First-principles data

| Compound | Space group | Case | Theory | Work function [eV] |
|---|---|---|---|---|
| (114)-oriented Cu4Tb3Ge4 surface | Immm, orthorhombic | - | DFT (r2SCAN) | 3.95 |
| PdMgF4 | - | (010)-cut slab, film thickness ca. 13 Å, Miller indices {110} in the underlying tetragonal lattice, Br substitution at the outermost F positions | SG4 | 6.52 |
| (11-21)-oriented In3AgRh2Y3 surface | P-62m, hexagonal | outermost layer half a plane of Ag, subsurface In | DFT (r2SCAN) | 3.93 |
| (100)-oriented B2 TlTm surface | - | outermost layer Tl, subsurface Tm | DFT (r2SCAN) | 4.04 |